Simulation summary

[r2SCAN+rVV10 with HSE06 band edges] Fm-3m BaF2(110) on Pnma LaYO3(100), fit 2: valence offset (film less substrate) = -4.31 eV, conduction offset (film less substrate) = -1.84 eV
[r2SCAN+rVV10 with HSE06 band edges] 4H SiC(10-10) on SrAu2O4(100): valence offset (film less substrate) = 0.868 eV, conduction offset (film less substrate) = 0.881 eV
[r2SCAN+rVV10 with HSE06 band edges] I41/amd TiO2(112) on Pnma SrCaSn(001): valence offset (film less substrate) = -3.77 eV, conduction offset (film less substrate) = -0.80 eV
[r2SCAN+rVV10] SiGe(110) on Ge(110), lattice match 2 (remark: this method missed its lab check): valence offset (film less substrate) = -0.34 eV, conduction offset (film less substrate) = -0.03 eV
[r2SCAN+rVV10 with HSE06 band edges] Ba3P14(010) on CuInS2(110): valence offset (film less substrate) = -1.14 eV, conduction offset (film less substrate) = 0.103 eV
[r2SCAN+rVV10 with HSE06 band edges] cubic PbTiO3(100) on InBr(010): valence offset (film less substrate) = -1.89 eV, conduction offset (film less substrate) = -0.492 eV
[r2SCAN+rVV10 with HSE06 band edges] NaMgAs(001) on BeO(10-10): valence offset (film less substrate) = 3.99 eV, conduction offset (film less substrate) = -3.85 eV
[r2SCAN+rVV10 with HSE06 band edges] R-3m B(01-12) on P63mc ZnO(10-10): valence offset (film less substrate) = 2.32 eV, conduction offset (film less substrate) = 1.85 eV
[r2SCAN+rVV10 with HSE06 band edges] P-42m AgIn5Se8(001) on Fd-3m MgAl2O4(100): valence offset (film less substrate) = 2.97 eV, conduction offset (film less substrate) = -3.11 eV
[r2SCAN+rVV10 with HSE06 band edges] Fd-3m MgAl2O4(110) on P-4m2 AlInP2(112) [zincblende (110)]: valence offset (film less substrate) = -3.30 eV, conduction offset (film less substrate) = 1.78 eV
[r2SCAN+rVV10] GaAs(110) on ZnSnP2(110) (remark: not checked against measurements): valence offset (film less substrate) = 0.26 eV, conduction offset (film less substrate) = -0.10 eV; vs observed: the interface of GaAs with ZnSnP2: valence band offset 0.13 eV (GaAs's edge is the higher), conduction band offset 0.03 eV (in size, staggered gaps)
[r2SCAN+rVV10] MgGeP2(001) on ZnSnAs2(100) (remark: not checked against measurements): valence offset (film less substrate) = -0.73 eV, conduction offset (film less substrate) = 0.68 eV
[r2SCAN+rVV10 with HSE06 band edges] F-43m BP(110) on F-43m AlP(110): valence offset (film less substrate) = 1.21 eV, conduction offset (film less substrate) = 0.90 eV
[r2SCAN+rVV10 with HSE06 band edges] La2Zr2O7(110) on CuAlTe2(110): valence offset (film less substrate) = -2.40 eV, conduction offset (film less substrate) = 1.04 eV
[r2SCAN+rVV10 with HSE06 band edges] SrZn2As2(0001) on CaCd2As2(0001), lattice match 3: valence offset (film less substrate) = 0.0592 eV, conduction offset (film less substrate) = 0.242 eV
[r2SCAN+rVV10 with HSE06 band edges] PbI2(0001) [4H polytype] on hexagonal CdS(10-10): valence offset (film less substrate) = 0.0782 eV, conduction offset (film less substrate) = 0.0856 eV
[HSE06] MgGeAs2(001) on ZnTe(100) (remark: not checked against measurements): valence offset (film less substrate) = -0.42 eV, conduction offset (film less substrate) = -0.93 eV
[r2SCAN+rVV10 with HSE06 band edges] monoclinic HfO2(10-1) on AlInN2(110) [wurtzite (10-10)]: valence offset (film less substrate) = -1.28 eV, conduction offset (film less substrate) = 1.87 eV
[r2SCAN+rVV10 with HSE06 band edges] Bi2O2Te(112) on SnO2(101): valence offset (film less substrate) = 2.97 eV, conduction offset (film less substrate) = 0.318 eV
[r2SCAN+rVV10 with HSE06 band edges] K2SnCl6(110) on PbS(110): valence offset (film less substrate) = -3.70 eV, conduction offset (film less substrate) = -0.449 eV
[r2SCAN+rVV10 with HSE06 band edges] AlTaO4(010) on K2O(110): valence offset (film less substrate) = -0.49 eV, conduction offset (film less substrate) = 1.28 eV
[r2SCAN+rVV10 with HSE06 band edges] InGaAs2(100) [zincblende (110)] on ScAlN2(110) [wurtzite (10-10)], lattice match 3: valence offset (film less substrate) = 1.82 eV, conduction offset (film less substrate) = -1.83 eV
[r2SCAN+rVV10 with HSE06 band edges] SrZnO2(001) on TiO2(110) [P42/mnm]: valence offset (film less substrate) = -0.238 eV, conduction offset (film less substrate) = 0.243 eV
[r2SCAN+rVV10 with HSE06 band edges] BaMg2As2(0001) on hexagonal MoTe2(0001): valence offset (film less substrate) = 0.467 eV, conduction offset (film less substrate) = 0.832 eV
[r2SCAN+rVV10 with HSE06 band edges] CaCrO4(100) on rhombohedral InSe(0001): valence offset (film less substrate) = -3.00 eV, conduction offset (film less substrate) = -0.565 eV
[r2SCAN+rVV10 with HSE06 band edges] R-3m NaInS2(10-14) on F-43m ZnSe(110): valence offset (film less substrate) = -1.15 eV, conduction offset (film less substrate) = -0.69 eV
[r2SCAN+rVV10 with HSE06 band edges] Ar(110) on cubic BN(110): valence offset (film less substrate) = -3.21 eV, conduction offset (film less substrate) = 1.41 eV
[r2SCAN+rVV10 with HSE06 band edges] Li2AgSb(110) on InSb(110): valence offset (film less substrate) = 0.822 eV, conduction offset (film less substrate) = 1.40 eV
[r2SCAN+rVV10 with HSE06 band edges] P21/c Ba3As14(010) on I-42d AgAlSe2(110): valence offset (film less substrate) = 0.23 eV, conduction offset (film less substrate) = -0.33 eV
[r2SCAN+rVV10 with HSE06 band edges] P41212 TeO2(101) on Fm-3m CdO(100): valence offset (film less substrate) = -0.804 eV, conduction offset (film less substrate) = 2.44 eV
[r2SCAN+rVV10 with HSE06 band edges] InGaSb2(100) [zincblende (110)] on cubic LaAlO3(110): valence offset (film less substrate) = 3.24 eV, conduction offset (film less substrate) = -1.52 eV
[r2SCAN+rVV10 with HSE06 band edges] cubic ZnS(110) on ZrSe3(001), lattice match 2: valence offset (film less substrate) = -0.965 eV, conduction offset (film less substrate) = 1.49 eV